When Ga2SbTe2Se2 in Cm is calculated with LDA (remark: doubtful: it includes the strain energy of another functional's geometry), the energy of mixing from Ga2SbSe4 and Ga2SbTe4 in the I4/m structure is 11.17 meV/atom.